{"formula": "InBiNa2Te4", "sg": "P2/m", "xc": "r2SCAN+rVV10 shifted to the HSE06 gap", "refractive index in the long-wavelength limit": 3.37, "optical permittivity ε_opt": 11.3, "refractive index at a wavelength of 589 nm": 3.83, "optical birefringence (λ → ∞)": 0.387, "birefringence Δn at 589 nm": 0.680, "direct absorption onset at α = 1 μm⁻¹ [eV]": 1.56}